DFT results

orthorhombic CsAgSiC in Ama2 / AM05 (remark: doubtful: it relaxed to a cell whose proportions differ from the given one's by over 8%) / mixing enthalpy with respect to P42/mmc CsAgC<sub>2</sub> and P42/mmc CsAgSi<sub>2</sub> 262.4 meV atom⁻¹